DFT results

- Sr8N4F3 [C2/m]: r2SCAN average volume of strontium atoms by Bader partitioning 19.9 Å3, average volume of nitrogen atoms by Bader partitioning 22.4 Å3, average volume of fluorine atoms by Bader partitioning 16.2 Å3
- Ag5ZnSb [P4/mmm]: r2SCAN spectral extent of optical hyperbolicity 0.00 eV, ⟨ε_2^inter⟩ (800–2500 nm) 39
- Pt2Ag4Au5 [C2/m]: r2SCAN N(E_F) including spin-orbit coupling 0.34 per eV per atom
- Ca4Pu3RuN8 [R-3m]: r2SCAN average volume of calcium atoms by Bader partitioning 11.9 Å3, average volume of plutonium atoms by Bader partitioning 15.9 Å3, average volume of ruthenium atoms by Bader partitioning 15.0 Å3, average volume of nitrogen atoms by Bader partitioning 14.0 Å3
- RbAgPdF5 [Imma]: r2SCAN first-neighbor distance r(Pd–F) 1.95 angstrom, first-neighbor distance r(Ag–F) 2.12 angstrom, first-neighbor distance r(Rb–F) 2.90 angstrom
- MgTiPt4Zn2 [P4/mmm]: r2SCAN size of the Ti NMR quadrupolar coupling C_Q 2.62 MHz, highest Ti NQR frequency 0.561 MHz
- SrCa2F6 [P-31m], (0001) plane strained biaxially by +0.8%: HISS (remark: without LO-TO splitting) top zone-centre optical mode 389 cm⁻¹
- ErMoO4Cl [C2/m], antisite Mo on the Er sublattice (Mo(Er)): r2SCAN with HSE06 band edges number of unpaired electrons outside 4f shells in charge state +3 0.00, number of unpaired electrons outside 4f shells in charge state +2 1, number of unpaired electrons outside 4f shells in charge state +1 2, number of unpaired electrons outside 4f shells in charge state 0 3
- EuIF [P4/nmm]: HSE06 calculated monolayer band gap 3.44 eV
- Cs3KCdCl6 [R-3c]: r2SCAN+rVV10 shifted to the HSE06 gap long-wavelength refractive index 1.65, ion-clamped dielectric constant 2.72, real refractive index (589 nm) 1.67, long-wavelength birefringence 0.005, optical birefringence at 589 nm 0.005, Abbe number V_d 45
- Pb7SnTe8 [Fm-3m], neutral Te vacancy, site 24e at 0.25 0 0, Te-rich: r2SCAN+rVV10 variation of the total magnetic moment 0.0 μ_B
- TcIn14Al16SnSb32 [P-42m]: r2SCAN+rVV10 (remark: the magnetic order is undecided) site magnetic moment (max.) 0.59 μ_B, J_s 0.01 T, magnetic energy difference ΔE = E_other − E_FM (lowest-energy other order) -1 meV per magnetic atom
- SrCuS2 [P4/nmm]: HSE06 calculated VBM–CBM gap 0.00 eV
- amorphous iron-cobalt-zirconium (52 at.% Fe, 28 at.% Co and 20 at.% Zr): r2SCAN (remark: a learned potential made the glass; some cells are partly ordered; this method failed its lab check) κ_L(300 K) 0.78 W/(m K)
- Sr3Ni3Cu [Cmcm]: r2SCAN average volume of strontium atoms by Bader partitioning 20.6 Å3, average volume of nickel atoms by Bader partitioning 23.2 Å3, average volume of copper atoms by Bader partitioning 22.1 Å3
- LaAlSiO5 [C2/c]: MACE-MPA-0 (machine-learned potential) volume per atom 11.7 Å³ per atom